Calculated properties

DFT-PBEsol run on SrAuZn2Sn (I4mm) finished: volume of the conventional unit cell (10 atoms) = 220.9 Å³